First-principles data

formula & symmetry & system & theory & mean atomic volume [Å³/atom] \\
\hline
Al$_{2}$BN$_{3}$ & I-4m2, #119 & - & r²SCAN & 9 \\
B2 CoAl & Pm-3m, #221 & uniaxially strained by +1% along [001] & optB86b-vdW & 11 \\
HoInCl$_{6}$ (holmium indium chloride) & C2, #5 & - & r2SCAN+rVV10 & 28 \\
K-Ba compound K$_{3}$Ba & Fm-3m, #225 & - & DFT-LDA & 60 \\